Q: What does BLYP give for L21 Pd2TiIn?
A: The magnetic moment is 0.00 μB/formula unit.

Task: estimate the r²SCAN result for B2 VFe.
Answer: magnetic moment 0.8 μB/formula unit

Task: estimate the r2SCANh result for spinel ZnGa2O4 in Fd-3m.
Answer: magnetic moment 0.00 μB/formula unit

Task: estimate the r2SCAN+rVV10 result for NaCu4As2 in R-3m.
Answer: magnetic moment 0.00 μB/formula unit

Task: estimate the PBEsol+SOC result for BaSrUNiO6 in F-43m (remark: another spin order may be lower).
Answer: magnetic moment 1.99 μB/formula unit

Task: estimate the r²SCAN result for Ca3TeO6 in R-3.
Answer: magnetic moment 0.00 μB/formula unit

Q: What does r²SCAN give for ThCoH3 in Pm-3m?
A: The magnetic moment is 0.00 μB/formula unit.

Task: estimate the r²SCAN result for Lu6Ni3Zn2 in I4/mmm.
Answer: magnetic moment 0.39 μB/formula unit

Q: What does r²SCAN give for TiTaMoB6 in P-6m2?
A: The magnetic moment is 0.00 μB/formula unit.

Q: What does HSE06 give for CaAl2Sb2O7 in R32?
A: The magnetic moment is 0.00 μB/formula unit.

Q: What does r²SCAN give for Rb2K4Fe2O5 in C2/m?
A: The magnetic moment is 0.00 μB/formula unit.

Q: What does r2SCAN+U+rVV10 give for KBaVCl6 in P-31c?
A: The magnetic moment is 2.00 μB/formula unit.

Task: estimate the r²SCAN result for NpZrCN in P4/nmm.
Answer: magnetic moment 0.00 μB/formula unit

Task: estimate the r²SCAN result for Zr2CoPd in C2/m.
Answer: magnetic moment 0.00 μB/formula unit

Task: estimate the PBEsol result for orthorhombic SrRuO3.
Answer: magnetic moment 1.90 μB/formula unit

Q: What does r2SCAN+rVV10 give for Y2CF2 in R-3m?
A: The magnetic moment is 0.00 μB/formula unit.

Task: estimate the r2SCAN+U result for HgNiCoF6 in P-31c.
Answer: magnetic moment 1.00 μB/formula unit

Task: estimate the PBEsol result for RbYCr2O6 in P4/mmm (remark: another spin order may be lower).
Answer: magnetic moment 4.00 μB/formula unit

Q: What does r2SCAN+rVV10 give for ThSe in Fm-3m?
A: The magnetic moment is 0.00 μB/formula unit.

Q: What does vdW-DF-cx give for InTaS2 in P63/mmc?
A: The magnetic moment is 0.00 μB/formula unit.

Task: estimate the r2SCAN+U result for Mn2Ti3Sn(PO4)6 in R3.
Answer: magnetic moment 0.00 μB/formula unit

Q: What does OFR2 give for Zr2Ti3Cr in R-3m (remark: another spin order may be lower)?
A: The magnetic moment is 1.62 μB/formula unit.

Task: estimate the PBEsol result for CuNi3V4O14 in P1 (remark: doubtful; another spin order may be lower).
Answer: magnetic moment 5.00 μB/formula unit

Task: estimate the HSE06 result for monoclinic InTaO4.
Answer: magnetic moment 0.00 μB/formula unit